First-principles data

With r²SCAN, we obtain for LaPdAuGe2 in P4/nmm a formation energy of -0.79 eV per atom.

With r²SCAN, we obtain for tetragonal AlZn$_2$CaSi in I$\bar{4}$m2 a field gradient Vzz (Ca) of 1.47 ×10²¹ V/m², a field gradient's asymmetry (Ca) of 0.00, a quadrupole coupling size (Ca) of 1.45 MHz, a highest NQR line (Ca) of 0.311 MHz, a field gradient Vzz (Zn) of -4.22 ×10²¹ V/m² and a field gradient's asymmetry (Zn) of 0.52.

With r²SCAN, we obtain for cubic NiCo$_7$Si$_{16}$ in Fm$\bar{3}$m a mean Bader basin volume (Co) of 13.3 Å³, a mean Bader basin volume (Ni) of 13.6 Å³ and a mean Bader basin volume (Si) of 12.2 Å³.

Calculations on hexagonal Ni$_6$CaAs$_4$ in P$\bar{6}$m2 with r²SCAN yield a mean Bader charge (Ca) of 1.34 e, a mean Bader charge (Ni) of 0.09 e and a mean Bader charge (As) of -0.47 e.